First-principles data

DFT-PBEsol gives MgCd4S2Se3 (space group R3m, No. 160) a unit-cell volume (hexagonal axes) of 788.7 Å³, a number of formula units Z of 3 and a volume per atom of 26.29 Å³. optB88-vdW gives Hf3MoTi2N6 (space group C2/m, No. 12) a unit-cell volume (24 atoms) of 257.8 Å³.